Computed values

Within r2SCAN+rVV10 with HSE06 band edges, Si on P's site in monoclinic GeP (C2/m) (site 4i at 0.34 0 0.32, in the growth that favours it most) is found to have a formation energy ΔE$_f$ with the Fermi level at the center of the bandgap of 1.03 eV.
Within r2SCAN+U, rhombohedral CeTl$_2$NaI$_6$ (R3) is found to have a μ_0M_s of 0.026 T.
Within r2SCAN+rVV10, monoclinic Bi$_3$Sc$_4$Sb (P2/c) is found to have an average volume per atom of 26 Å3/atom.
Within PET-OMat-S (machine-learned potential), WC-type NbN (P-6m2) (-3% uniaxial strain along [11-20], other dimensions held) is found to have a strain energy E$_s$ of 19.14 meV atom⁻¹ and an applied uniaxial stress (σ > 0 for tension) of -19.05 GPa.
monoclinic VLiK$_2$O$_4$ (C2/m) was studied in DFT (r2SCAN), where its electron effective mass at 14° from the a axis equals 6.4 m₀, its conduction-band effective mass along b equals 14 m₀ and its electron mass 14° off the ab-plane normal equals 20 m₀.
monoclinic Cr$_2$CoSe$_4$ (C2/m) was studied in DFT (PBEsol), where its density of states within about 0.2 eV of the Fermi energy equals 0.491 states/eV per atom, its spin polarisation near the Fermi level equals 33.57 % and its largest atomic spin magnetic moment equals 2.818 Bohr magnetons.
Within DFT (r2SCAN), orthorhombic AlZnIrCa (Amm2) is found to have a zz component of the Zn electric-field-gradient tensor in its principal axis system of 4.91 ×10²¹ V/m², a (V$_{xx}$ − V$_{yy}$)/V$_{zz}$ at the Zn site of 0.16, an abs(C$_Q$) for Zn of 14.5 MHz, a highest NQR transition frequency for Zn of 4.33 MHz, a zz component of the Al electric-field-gradient tensor in its principal axis system of 3.25 ×10²¹ V/m² and a (V$_{xx}$ − V$_{yy}$)/V$_{zz}$ at the Al site of 0.72.
Within DFT (r2SCAN), the (1-10) triclinic Cs$_2$Al$_2$O$_9$P$_2$ surface (P-1) (outermost layer O, subsurface Cs and P, from the bulk band edges) is found to have a VBM depth below vacuum of 7.2 eV.
the (122) orthorhombic Zr$_3$P surface (Pnma) was studied in DFT (PBEsol), where its surface energy γ equals 1.9 J/m2.
Within DFT (r2SCAN), trigonal In$_6$ZnMg$_{10}$ (P-31m) is found to have a small-sphere absorption in water over the 400–700 nm range of 7.4 μm²/μm³ and a small-sphere absorption in water over the 700–1350 nm range of 1.9 μm²/μm³.
orthorhombic AmIBr (Pnma) was studied in r2SCAN+rVV10, where its zz component of the I electric-field-gradient tensor in its principal axis system equals -8.61 ×10²¹ V/m², its (V$_{xx}$ − V$_{yy}$)/V$_{zz}$ at the I site equals 0.02, its abs(C$_Q$) for I equals 143 MHz, its highest NQR transition frequency for I equals 43.0 MHz, its zz component of the Br electric-field-gradient tensor in its principal axis system equals 5.71 ×10²¹ V/m² and its (V$_{xx}$ − V$_{yy}$)/V$_{zz}$ at the Br site equals 0.22.
IrSb3 (Im-3) was studied in hybrid DFT (HSE06), where its calculated E$_g$^dir equals 0.73 eV and its calculated band gap including spin-orbit coupling equals 0.74 eV.
Within HSE06 + spin-orbit coupling, electrons in AuAsO4 (C2/c) is found to have a Seebeck coefficient at 600 K and a carrier concentration of 1e+18 cm⁻³ of -798 uV/K, a Seebeck coefficient at 600 K and a carrier concentration of 1e+19 cm⁻³ of -600 uV/K, a Seebeck coefficient at 600 K and a carrier concentration of 1e+20 cm⁻³ of -402 uV/K and a Seebeck coefficient at 600 K and a carrier concentration of 1e+21 cm⁻³ of -210 uV/K.
The (11-20) surface of NaMo3Se3 (P63/m) (ending in Se (out of MoSe) over Se, Mo (out of MoSe) and Mo) was studied in DFT (r2SCAN), where its E$_{vac}$ − E$_F$ equals 4.1 eV.
Within DFT (r2SCAN), monoclinic GaZn$_2$La$_8$ (C2/m) is found to have an ω$_p$ of 2.28 eV, a v$_F$,rms of 2.63 ×10⁵ m/s, a ρ$_{0λ}$ product of 27.0 ×10⁻¹⁶ Ω m², a plasma frequency along the direction where it is lowest of 1.98 eV, a highest plasma frequency ω$_p$ in any direction of 2.50 eV and a best-axis ρλ of 22.6 ×10⁻¹⁶ Ω m².
rhombohedral SrGeB$_2$O$_6$ (R-3) was studied in DFT (r2SCAN), where its maximum phonon wavenumber equals 1405 cm^-1, its highest longitudinal-optic mode frequency at the Brillouin zone centre equals 1405 cm^-1, its first moment of the normalized phonon density of states equals 540 cm^-1, its first-moment Debye temperature equals 1036 K, its maximum phonon gap width Δω$_{max}$ equals 230 cm^-1 and its vibrational zero-point energy equals 100.4 meV atom⁻¹.